First-principles data

r²SCAN+rVV10 gives Ca2MgBi2 in Cmc21, No. 36 a shear modulus of 21.2 GPa, a Young's modulus of 52.2 GPa, a Poisson ratio of 0.23, a density of 5.60 g/cm³, a hydrostatic bulk modulus of 28.4 GPa and a universal anisotropy index of 1.5. rVV10 predicts that CaPb2Br6 in R-3m has an elastic constant C13 of 13.42 GPa, an elastic constant C33 of 21.60 GPa, an elastic constant C44 of 8.24 GPa and a Poisson's ratio (Hill average) of 0.307. r2SCAN predicts that Ag2GaSe2S in Cc, No. 9 has a computed band gap of 0.00 eV. r²SCAN with HSE06 band edges gives O on the P site in Mg2ZnP2 in P3m1, No. 156 (Wyckoff 1c, x = 2/3, y = 1/3, z = 0.13, under growth conditions that most favour this defect) a formation energy with Fermi level at valence band top (charge +1) of 0.33 eV and a formation energy with Fermi level at valence band top (charge -1) of 3.38 eV. r2SCAN predicts that MnAlCr2Se6 in R3, No. 146 (absolute temperature 600 K) has a frequency below which heat is carried (50%) of 55 cm-1 and a frequency below which heat is carried (90%) of 111 cm-1. r²SCAN+rVV10 gives an AgI(100)/InGaSb2(001) [zincblende (100)] stack, coincidence cell 4 a shortest distance across of 2.66 Å. HSE06 gives ZrGe7O16 in Immm, No. 71 an electronic permittivity of 3.97, a lowest optical vibration at Γ of 36 cm⁻¹ and a highest vibration at Γ, with the longitudinal shift of 912 cm⁻¹. r²SCAN+rVV10 gives P2Se in C2/m, No. 12 a formation energy of 0.04 eV per atom. BLYP gives AgLiCdSiS4 in I-4, No. 82 a formation energy of -0.80 eV per atom. PBE0-1/3 gives BaMnSb2O8 in C2/m, No. 12 (parallel spin alignment) a magnetic moment of 0.25 μB per atom. PBEsol gives Sc4AlB4N3 in R-3m, No. 166 a density of 3.85 g/cm³, an energy above competing phases of 130 meV/atom and a states at Fermi level of 0.17 per eV per atom. HSE06 predicts that LaCoB3O7 in Cmme has a sizes of the largest moments within atomic spheres (Co) of 2.58 μB. r2SCAN gives Y4GeAs2S in P2/m a states at the Fermi level of 0.12 per eV per atom. r²SCAN with HSE06 band edges predicts that the Ru2B3/ZnTe(110) contact (remark: this method failed its lab check) has an electron barrier of 0.77 eV and a hole barrier of 1.18 eV. r2SCAN predicts that the SrIr2As2 (103) surface in I4/mmm, No. 139 (Ir termination above As) has an outer atoms move out from slab middle (Ir) of -0.64 Å. r2SCAN gives crystalline V3TaN4/a-ZrO2 (remark: a learned potential made the glass; this method failed its lab check) an effective work function of 3.640 eV.